Computed values

WC run on Na3LuCl6 (space group No. 146) finished: conventional cell volume (hexagonal axes) = 774.1 Å³, number of formula units Z = 3
r2SCAN run on Na10O3Cl4 (space group No. 139) finished: conventional cell volume (34 atoms) = 631.7 Å³
r2SCAN+rVV10 run on CaMgRb2I6 (space group No. 6) finished: conventional cell volume = 410.2 Å³, number of formula units Z = 1
r2SCAN+rVV10 run on NCl (space group No. 225) finished: conventional cell volume = 97.96 Å³, number of atoms in the cell = 8
B3LYP run on NaYTe4O10 (space group No. 133) finished: conventional cell volume (64 atoms) = 1138 Å³, volume per atom = 17.78 Å³
PBE run on YSc2AlN4 (space group R3m) finished: conventional cell volume (hexagonal axes) = 276.7 Å³, number of atoms in the cell = 24, volume per atom = 11.53 Å³
PBEsol run on HfW2NbO8 (space group P2/m) finished: conventional cell volume (Z = 1) = 139.3 Å³, volume per atom = 11.60 Å³
r2SCAN+D3(BJ) run on C18H16O2 (space group No. 14) finished: conventional cell volume (72 atoms) = 629.7 Å³
r2SCAN run on Ba3In2WO9 (space group No. 164) finished: conventional cell volume = 216.8 Å³, number of atoms in the cell = 15
SevenNet-0 (machine-learned potential) run on Fe7Au9 (space group No. 139) (remark: not the ground state) finished: conventional cell volume = 501.0 Å³, number of formula units Z = 2
r2SCAN run on Pd5ZnAs (space group P4/mmm) finished: conventional cell volume (7 atoms) = 107.6 Å³
MACE-MPA-0 (machine-learned potential) run on rutile vanadium(IV) oxide (remark: doubtful: it relaxed to a cell whose proportions differ from the given one's by over 8%) finished: conventional cell volume = 62.04 Å³, number of atoms in the cell = 6
PBEsol run on ZrNb2MoN4 (space group No. 10) finished: conventional cell volume (Z = 1) = 85.89 Å³
r2SCAN+rVV10 run on TlSc5Te8 (space group No. 12) finished: conventional cell volume = 861.8 Å³, number of atoms in the cell = 28
PET-MAD-S 1.6 (machine-learned potential) run on Ga6P3Sb2As (space group Cm) finished: conventional cell volume = 559.2 Å³, number of formula units Z = 2
PBEsol run on MnAu5Ni6 (space group Pmm2) finished: conventional cell volume = 162.3 Å³, number of atoms in the cell = 12
r2SCAN run on wolframite-type scandium orthotantalate (space group No. 13) finished: conventional cell volume = 140.7 Å³, number of formula units Z = 2
r2SCAN run on Th2S (space group No. 166) finished: conventional cell volume (hexagonal axes, Z = 3) = 255.2 Å³
r2SCAN+U run on Li4Ag3Fe2Cr3O16 (space group No. 160) finished: conventional cell volume (hexagonal axes, Z = 3) = 926.5 Å³
MACE-MPA-0 (machine-learned potential) run on Al2Ni (space group No. 225) finished: conventional cell volume = 182.4 Å³, number of formula units Z = 4, volume per atom = 15.20 Å³
PET-OMat-S (machine-learned potential) run on BaHfAu4Al4 (space group No. 99) finished: conventional cell volume (10 atoms) = 206.4 Å³
HSE06 run on Ag12Al5In (space group P-62m) finished: conventional cell volume (Z = 1) = 309.2 Å³, volume per atom = 17.18 Å³
PBEsol run on tantalum(III) nitride (TaN) (space group No. 194) finished: conventional cell volume (Z = 2) = 41.86 Å³, volume per atom = 10.47 Å³
r2SCAN run on emplectite BiCuS2 finished: conventional cell volume (Z = 4) = 352.0 Å³
HSE06 run on LaCuAuGe2 (space group No. 119) finished: conventional cell volume (Z = 2) = 195.5 Å³
SevenNet-0 (machine-learned potential) run on SrPbSn2O6 (space group No. 121) finished: conventional cell volume (20 atoms) = 277.7 Å³
PBEsol run on Au2O3 (space group Fdd2) finished: conventional cell volume (Z = 8) = 526.8 Å³
PET-OMAD-S+D3(BJ) (machine-learned potential) run on ordered Mg0.5Cd0.5Se (space group No. 115) finished: conventional cell volume = 105.0 Å³, number of atoms in the cell = 4, volume per atom = 26.26 Å³
PBEsol run on Ca2CuSi (space group No. 225) finished: conventional cell volume (16 atoms) = 344.9 Å³
SCAN run on lanthanum zirconium oxide pyrochlore finished: conventional cell volume = 1259 Å³, number of formula units Z = 8
HSE06 run on Ta6PdPt (space group Pm-3) finished: conventional cell volume (Z = 1) = 136.9 Å³
r2SCAN run on SmAgUO5 (space group No. 129) finished: conventional cell volume = 216.5 Å³, number of atoms in the cell = 16